Simulation summary

Formula & Space group & Case & Theory & Result \\
\hline
tetragonal Au$_2$GaGeLa & P4/nmm & - & r2SCAN & La 5d projected DOS at the Fermi level (states/eV per La atom) 0.58; La 4f projected DOS at the Fermi level (states/eV per La atom) 0.10; Au 5d projected DOS at the Fermi level (states/eV per Au atom) 0.089; Ga 4s projected DOS at the Fermi level (states/eV per Ga atom) 0.050; Ga 4p projected DOS at the Fermi level (states/eV per Ga atom) 0.27; Ge 4s projected DOS at the Fermi level (states/eV per Ge atom) 0.036 \\
rhombohedral GeHfO$_3$ & R3m & (11$\bar{2}$0) surface, slab thickness = 11.5 Å & r2SCAN+D3(BJ) & surface electron affinity 2.66 eV \\
tetragonal Ba$_4$Mn$_2$O$_{11}$SnTi & P4$_2$/mmc & - & r2SCAN & V/N 13.7 Å³/atom \\
monoclinic In$_3$Sn$_2$Sr$_2$ & C2/m & - & r2SCAN & 400–700 nm absorption cross section per volume of a sphere in water in the small-particle limit 12 μm²/μm³; 700–1350 nm absorption cross section per volume of a sphere in water in the small-particle limit 4.0 μm²/μm³ \\